DFT results

According to DFT (r2SCAN), alpha-GaPO4 (P3121) (at 300 K) has a cubic forces at classical thermal displacements percent of harmonic of 14.
At the r2SCAN+U level, FeGaIrO6 (P-31c, #163) (calculated at 600 K) shows a cubic forces at classical thermal displacements percent of harmonic of 20, a four phonon percent of heat carrying phonons scattering of 8 and a tunnelling percent of conductivity of 15.
According to DFT (r2SCAN), ordered BeGe0.5Si0.5As2 (I-4, #82) (calculated at 600 K) has a cubic forces at classical thermal displacements percent of harmonic of 21, a four phonon percent of heat carrying phonons scattering of 13 and a tunnelling percent of conductivity of 0.00.
At the DFT (r2SCAN) level, Mg2GaTaN4 (Pmn21) (at 300 K) shows a cubic forces at classical thermal displacements percent of harmonic of 14, a four phonon percent of heat carrying phonons scattering of 2 and a tunnelling percent of conductivity of 0.00.
According to DFT (r2SCAN), NaZnPO4 (P2_1/c, #14) (calculated at 300 K) has a cubic forces at classical thermal displacements percent of harmonic of 15.
According to r2SCAN+rVV10, CaLaAsSe (R3m, #160) (calculated at 300 K) has a cubic forces at classical thermal displacements percent of harmonic of 17, a four phonon percent of heat carrying phonons scattering of 9 and a tunnelling percent of conductivity of 1.
At the r2SCAN+rVV10 level, Ba3LaYS6 (R-3c) (at 600 K) shows a cubic forces at classical thermal displacements percent of harmonic of 23, a four phonon percent of heat carrying phonons scattering of 9 and a tunnelling percent of conductivity of 26.
At the r2SCAN+rVV10 level, Cs3NbSe4 (Pnma, #62) (calculated at 300 K) shows a cubic forces at classical thermal displacements percent of harmonic of 21, a four phonon percent of heat carrying phonons scattering of 23 and a tunnelling percent of conductivity of 57.